* Bi$_2$S$_2$Te (space group R$\bar{3}$m), isolated sheet, 2 layers: rVV10 cleaving energy 0.40 J/m^2
* Mg$_2$Ga$_2$S$_5$ (space group P$\bar{3}$m1), isolated sheet, 1 layer: rVV10 cleaving energy 0.32 J/m^2
* RhTeBr (space group C2/m), sheet, 1 layer: r2SCAN+D3(BJ) cleaving energy 0.34 J/m^2
* gray As (space group R-3m), sheet, 4 layers: r2SCAN+D4 cleaving energy 0.43 J/m^2
* Mo$_2$S$_2$SeTe (space group C2/m), isolated sheet, 2 layers: r2SCAN+rVV10 cleaving energy 0.38 J/m^2
* Ge$_2$STe (space group Pmc2$_1$), isolated sheet, 1 layer: rVV10 cleaving energy 0.48 J/m^2
* InSbTe3 (space group P2/m), sheet, 2 layers: DFT-LDA cleaving energy 0.30 J/m^2
* PbB2O3F2 (space group P31m), sheet, 1 layer: rev-vdW-DF2 cleaving energy 1.60 J/m^2
* InS (space group R$\bar{3}$m), isolated sheet, 1 layer: HSE06+D3 cleaving energy 0.19 J/m^2
* PtSSe (space group P$\bar{3}$m1), isolated sheet, 1 layer: r2SCAN+D3(BJ) cleaving energy 0.44 J/m^2
* SnPt3S4Se4 (space group Cm), sheet, 1 layer: r2SCAN+D3(BJ) cleaving energy 0.35 J/m^2
* SnTe$_2$ (space group R$\bar{3}$m), isolated sheet, 1 layer: r2SCAN+D3(BJ) (remark: doubtful: this method may have relaxed the cell to another structure than the given one) cleaving energy 0.32 J/m^2
* TeSe$_2$ (space group R$\bar{3}$m), isolated sheet, 3 layers: r2SCAN+D3(BJ) cleaving energy 0.36 J/m^2
* SrGe$_2$As$_2$ (space group R$\bar{3}$m), isolated sheet, 3 layers: r2SCAN+rVV10 cleaving energy 0.83 J/m^2
* HgTeCl (space group P$\bar{1}$), isolated sheet, 2 layers: r2SCAN+D3(BJ) cleaving energy 0.40 J/m^2
* SnGeSe$_4$ (space group C2/c), isolated sheet, 2 layers: r2SCAN+D3(BJ) cleaving energy 0.34 J/m^2
* Fe2NiTe2 (space group Ibam), sheet, 1 layer: r2SCAN+D3(BJ) cleaving energy 0.41 J/m^2
* TiTe2 (space group R-3m), sheet, 4 layers: rVV10 cleaving energy 0.43 J/m^2
* SbAsO$_3$ (space group P2$_1$/c), isolated sheet, 3 layers: rVV10 cleaving energy 0.46 J/m^2
* SrTl2O2 (space group R-3m), sheet, 3 layers: HSE06+D3 cleaving energy 0.26 J/m^2
* Ti$_2$STe$_3$ (space group Pm), isolated sheet, 1 layer: r2SCAN+D3(BJ) cleaving energy 0.39 J/m^2
* SiTe (space group R$\bar{3}$m), isolated sheet, 2 layers: DFT-LDA cleaving energy 0.19 J/m^2
* Bi$_2$PoSe$_2$ (space group R3m), isolated sheet, 1 layer: PET-MAD-S 1.6+D3(BJ) (machine-learned potential) cleaving energy 0.44 J/m^2
* BaSeS (space group Cmcm), sheet, 3 layers: PET-OMat-S+D3(BJ) (machine-learned potential) cleaving energy 0.50 J/m^2
* PdSe$_6$I$_2$ (space group P$\bar{1}$), isolated sheet, 2 layers: PET-OMat-S+D3(BJ) (machine-learned potential) cleaving energy 0.46 J/m^2
* CaSb$_2$F$_{12}$ (space group P$\bar{1}$), isolated sheet, 2 layers: PET-MAD-S 1.6+D3(BJ) (machine-learned potential) cleaving energy 0.25 J/m^2
* NaCN$_4$H$_3$O (space group Pmma), isolated sheet, 2 layers: PET-MAD-S 1.6+D3(BJ) (machine-learned potential) cleaving energy 0.88 J/m^2
* ZrSnS2Se2 (space group Pmn21), sheet, 2 layers: rVV10 cleaving energy 0.38 J/m^2
* Mo$_2$S$_3$Se (space group Pmc2$_1$), isolated sheet, 2 layers: r2SCAN+D3(BJ) cleaving energy 0.48 J/m^2
* CaPS$_3$ (space group R$\bar{3}$), isolated sheet, 3 layers: PET-MAD-S 1.6+D3(BJ) (machine-learned potential) cleaving energy 0.26 J/m^2
* SnZrO$_3$ (space group R$\bar{3}$), isolated sheet, 3 layers: rVV10 cleaving energy 0.33 J/m^2
* Ga2Se5 (space group C2/m), sheet, 1 layer: PET-MAD-S 1.6+D3(BJ) (machine-learned potential) cleaving energy 0.31 J/m^2